SrPbO2 (space group Pmc21)
functional: PBEsol
remark: doubtful: it includes the strain energy of another functional's geometry
energy of mixing from PbO and SrO in the Pbcm structure: 8.726 meV/atom